r²SCAN predicts that the rubidium lithium mercury fluoride Rb$_{3}$LiHg$_{2}$F$_{9}$ (space group P$\bar{3}$m1) has a site moments (Hg) of 0.17 μB.